DFT results

We ran r2SCAN on Al2 Mo5 in C2/m and found that its E_f is -0.13 eV/atom.
When Al1 As2 Hf5 Zr1 in Amm2 is calculated with r2SCAN, the E_f is -0.71 eV/atom.